{"compound": "ScNbO4", "space_group": "Cmc21", "system": "+0.8% biaxial strain in the (001) plane", "method": "HSEsol", "lowest optical-branch frequency at the BZ center (negative for an imaginary mode) [1/cm]": 11.05}
{"compound": "zincite (ZnO)", "system": "[0001], [11-20] shear strain component = +3%", "method": "DFT (PBEsol)", "lowest optical-branch frequency at the BZ center (negative for an imaginary mode) [1/cm]": 93.36, "directionally averaged lattice thermal conductivity κ_L at 300 K [W m⁻¹ K⁻¹]": 46.54, "in-plane (⊥ c) lattice thermal conductivity at 300 K [W m⁻¹ K⁻¹]": 44.49, "lattice thermal conductivity κ_L along c at 300 K [W m⁻¹ K⁻¹]": 50.63, "isotopically pure lattice thermal conductivity κ_pure at 300 K, averaged over x, y and z [W m⁻¹ K⁻¹]": 51.71, "experiment": "unstrained ZnO (P63mc): thermal conductivity 60 W/(m K) (ceramic, 298 K, 0.5% porosity), thermal conductivity 54 W/(m K) (single crystal, along c, 300 K); unstrained ZnO (wurtzite, P63mc): thermal conductivity 60 W/(m K) (in the basal plane)"}
{"compound": "Mo4GaC2As", "space_group": "P-6m2", "method": "DFT (PBEsol)", "lowest optical-branch frequency at the BZ center (negative for an imaginary mode) [1/cm]": 64.81, "e-ph resistivity at 300 K (I ∥ ab) [uOhm cm]": 33.92, "c-axis electron-phonon resistivity at 300 K [uOhm cm]": 99.49, "electron-phonon coupling constant λ": 1.004, "conduction-electron mean free path at 300 K [nm]": 2.263}
{"compound": "Zr4AuAlN2", "space_group": "P-6m2", "method": "HSE06 hybrid DFT", "lowest optical-branch frequency at the BZ center (negative for an imaginary mode) [1/cm]": 68.08}
{"compound": "Nb4VB6", "space_group": "Cmmm", "method": "PET-MAD-S 1.6 (machine-learned potential)", "lowest optical-branch frequency at the BZ center (negative for an imaginary mode) [1/cm]": 132.0}
{"compound": "V3TaN", "space_group": "Pm-3m", "method": "SG4", "lowest optical-branch frequency at the BZ center (negative for an imaginary mode) [1/cm]": 175.7}
{"compound": "Ti", "space_group": "P6/mmm", "system": "-2.4% uniaxial strain along [1-100]", "method": "PET-MAD-S 1.6 (machine-learned potential)", "lowest optical-branch frequency at the BZ center (negative for an imaginary mode) [1/cm]": 138.0}
{"compound": "hexagonal-diamond Ge", "space_group": "P63/mmc", "system": "-1.2% biaxial strain in the (11-20) plane", "method": "SevenNet-l3i5 (machine-learned potential)", "lowest optical-branch frequency at the BZ center (negative for an imaginary mode) [1/cm]": 64.11}
{"compound": "Si", "space_group": "C2/m", "method": "DFT (PBEsol)", "lowest optical-branch frequency at the BZ center (negative for an imaginary mode) [1/cm]": 71.03, "directionally averaged lattice thermal conductivity κ_L at 300 K [W m⁻¹ K⁻¹]": 47.51, "isotopically pure lattice thermal conductivity κ_pure at 300 K, averaged over x, y and z [W m⁻¹ K⁻¹]": 48.95, "experiment": "Si (Fd-3m): thermal conductivity 149 W/(m K) (from heat flux at 100 K/cm gradient)"}
{"compound": "Zr2Pd3Ag", "space_group": "P4mm", "method": "DFT (PBEsol)", "lowest optical-branch frequency at the BZ center (negative for an imaginary mode) [1/cm]": 89.09, "e-ph resistivity at 300 K (I ∥ ab) [uOhm cm]": 8.586, "c-axis electron-phonon resistivity at 300 K [uOhm cm]": 13.44, "electron-phonon coupling constant λ": 0.139, "conduction-electron mean free path at 300 K [nm]": 20.33}
{"compound": "Hg5S2Se3", "space_group": "I-4m2", "method": "DFT (PBEsol)", "lowest optical-branch frequency at the BZ center (negative for an imaginary mode) [1/cm]": 18.02, "directionally averaged lattice thermal conductivity κ_L at 300 K [W m⁻¹ K⁻¹]": 0.885, "in-plane (⊥ c) lattice thermal conductivity at 300 K [W m⁻¹ K⁻¹]": 0.934, "isotopically pure lattice thermal conductivity κ_pure at 300 K, averaged over x, y and z [W m⁻¹ K⁻¹]": 0.888}
{"compound": "BaAg2Sn2", "space_group": "I4/mmm", "system": "+1.5% (100) biaxial strain", "method": "HSE06 hybrid DFT", "lowest optical-branch frequency at the BZ center (negative for an imaginary mode) [1/cm]": 23.93}
{"compound": "MgTiCu2Ga2", "space_group": "P-3m1", "method": "DFT (PBEsol)", "lowest optical-branch frequency at the BZ center (negative for an imaginary mode) [1/cm]": 108.2, "e-ph resistivity at 300 K (I ∥ ab) [uOhm cm]": 13.24, "c-axis electron-phonon resistivity at 300 K [uOhm cm]": 12.99, "electron-phonon coupling constant λ": 0.231, "conduction-electron mean free path at 300 K [nm]": 10.74}
{"compound": "CaCuO2", "space_group": "P4/mmm", "method": "PBEsol+D4", "lowest optical-branch frequency at the BZ center (negative for an imaginary mode) [1/cm]": 124.3}
{"compound": "BaLuO6Br", "space_group": "P312", "system": "at the lattice parameters of BaLuO6I", "method": "r2SCAN meta-GGA", "lowest optical-branch frequency at the BZ center (negative for an imaginary mode) [1/cm]": 72.26, "average high-frequency dielectric constant": 3.551, "direction-averaged n(0)": 1.885}
{"compound": "CsCoS2", "space_group": "Immm", "system": "-3.6% strain applied along the [001] axis", "method": "DFT (PBEsol)", "lowest optical-branch frequency at the BZ center (negative for an imaginary mode) [1/cm]": 28.75}
{"compound": "Zn2SCl2", "space_group": "P-3m1", "method": "PET-OMat-S+D3(BJ) (machine-learned potential)", "lowest optical-branch frequency at the BZ center (negative for an imaginary mode) [1/cm]": 42.03}
{"compound": "RhNiCu", "space_group": "P4mm", "method": "DFT (PBEsol)", "lowest optical-branch frequency at the BZ center (negative for an imaginary mode) [1/cm]": 88.84}
{"compound": "AlBN2", "space_group": "Pmc21", "system": "-3.6% biaxial strain in the (100) plane", "method": "r2SCAN meta-GGA", "lowest optical-branch frequency at the BZ center (negative for an imaginary mode) [1/cm]": 266.6, "directionally averaged lattice thermal conductivity κ_L at 300 K [W m⁻¹ K⁻¹]": 47.15, "isotopically pure lattice thermal conductivity κ_pure at 300 K, averaged over x, y and z [W m⁻¹ K⁻¹]": 47.72}
{"compound": "Ge3C", "space_group": "C2/m", "method": "DFT (PBEsol)", "lowest optical-branch frequency at the BZ center (negative for an imaginary mode) [1/cm]": 55.01}
{"compound": "Ti6Al2P", "space_group": "P-62m", "method": "PET-OMat-S (machine-learned potential)", "lowest optical-branch frequency at the BZ center (negative for an imaginary mode) [1/cm]": 147.2}
{"compound": "Zr4TiNb3Ge4", "space_group": "I-42m", "method": "DFT (PBEsol)", "lowest optical-branch frequency at the BZ center (negative for an imaginary mode) [1/cm]": 94.61}
{"compound": "In4AlPSb4", "space_group": "R3m", "method": "PET-MAD-S 1.6 (machine-learned potential)", "lowest optical-branch frequency at the BZ center (negative for an imaginary mode) [1/cm]": 28.32}
{"compound": "CsICl6", "space_group": "R-3m", "method": "r2SCAN+D3(BJ)-ATM", "lowest optical-branch frequency at the BZ center (negative for an imaginary mode) [1/cm]": -32.13, "average high-frequency dielectric constant": 3.732, "direction-averaged n(0)": 1.932, "birefringence (n_e − n_o)": 0.121}
{"compound": "zircon-type GdAsO4", "system": "[110], [001] shear strain component = +2.25%", "method": "HSE06 hybrid DFT", "lowest optical-branch frequency at the BZ center (negative for an imaginary mode) [1/cm]": 99.72}
{"compound": "BaSO4", "space_group": "I41/amd", "method": "PET-OMAD-S (machine-learned potential)", "lowest optical-branch frequency at the BZ center (negative for an imaginary mode) [1/cm]": 68.23}
{"compound": "NiAu2", "space_group": "I4/mmm", "method": "r2SCAN meta-GGA", "lowest optical-branch frequency at the BZ center (negative for an imaginary mode) [1/cm]": 82.66}
{"compound": "alpha-BiFeO3", "system": "-1% (0001) biaxial strain", "method": "DFT (PBEsol)", "lowest optical-branch frequency at the BZ center (negative for an imaginary mode) [1/cm]": 93.19}
{"compound": "moncheite (PtTe2)", "system": "-1% strain applied along the [11-20] axis", "method": "PET-OMat-S (machine-learned potential)", "lowest optical-branch frequency at the BZ center (negative for an imaginary mode) [1/cm]": 108.8}
{"compound": "MoPt5", "space_group": "Cmmm", "system": "at the lattice parameters of FePt5", "method": "DFT (PBEsol)", "lowest optical-branch frequency at the BZ center (negative for an imaginary mode) [1/cm]": 106.6}
{"compound": "Hf3Te2", "space_group": "I4/mmm", "system": "+1.5% biaxial strain in the (001) plane, other dimensions held", "method": "HSE06+D3(BJ)", "lowest optical-branch frequency at the BZ center (negative for an imaginary mode) [1/cm]": 67.43}
{"compound": "Pb2CdSSe2", "space_group": "Imm2", "method": "DFT-LDA", "lowest optical-branch frequency at the BZ center (negative for an imaginary mode) [1/cm]": 17.93}